Simulation summary

PBEsol+U gives MgZnGeSiP4 (space group I-4) a unit cell volume (16 atoms) of 323.5 Å³.
r2SCAN+rVV10 predicts that t-sodium thioantimonate has a cell volume (Z = 2) of 363.0 Å³.
HSE06 gives KBeMnF6 (space group C2/c) a conventional cell volume (Z = 4) of 509.4 Å³ and a volume per atom of 14.15 Å³.
r2SCAN predicts that HfZr3O8 (space group Immm) has a cell volume of 306.9 Å³ and a number of formula units Z of 2.
SevenNet-l3i5 (machine-learned potential) predicts that InBN2 (space group Pmmn) has a cell volume V (Z = 2) of 95.06 Å³ and a volume per atom of 11.88 Å³.
r2SCAN predicts that Rb4NaGeO3(NH)(NH2) (space group P-1) has a unit-cell volume (28 atoms) of 483.6 Å³.
r2SCAN gives B2 ScAl (space group Pm-3m) a unit-cell volume (2 atoms) of 38.28 Å³ and a volume per atom of 19.14 Å³.
r2SCAN gives ordered Si0.375Ge0.625 (space group Cm) a unit cell volume (16 atoms) of 346.3 Å³.
HSE06 predicts that CaSn2O5 (space group Cmcm) has a conventional cell volume of 453.4 Å³ and a number of formula units Z of 4.
r2SCAN gives Ti5TaAu2 (space group P-4m2) a unit cell volume of 132.8 Å³ and a number of formula units Z of 1.
PBEsol gives TiVWSi6 (space group Fmm2) a unit cell volume of 477.1 Å³ and a number of atoms in the cell of 36.
r2SCAN gives Ba2Pt3Zn (space group Pmm2) a volume of the conventional unit cell (Z = 1) of 156.3 Å³.